Within derived from AMSET without the carriers' screening of phonons (r2SCAN's bands fitted to HSE06's, with spin-orbit coupling), and from the phonons' Boltzmann equation (r2SCAN+rVV10), Sc2 Se2 Te1 in Immm, No. 71 is found to have a peak p-type ZT at 600 K with the lattice thermal conductivity scaled from 300 K of 0.113. Within derived from AMSET without the carriers' screening of phonons (r2SCAN's bands fitted to HSE06's, with spin-orbit coupling), and from the phonons' Boltzmann equation (r2SCAN+rVV10), Cd2 Se3 Te1 Zn2 in C2, No. 5 is found to have a peak p-type ZT at 600 K with the lattice thermal conductivity scaled from 300 K of 0.234. Within derived from AMSET without the carriers' screening of phonons (r2SCAN's bands fitted to HSE06's, with spin-orbit coupling), and from the phonons' Boltzmann equation (r2SCAN+rVV10), As3 In5 Se3 in Pmm2, No. 25 is found to have a peak p-type ZT at 600 K with the lattice thermal conductivity scaled from 300 K of 0.26.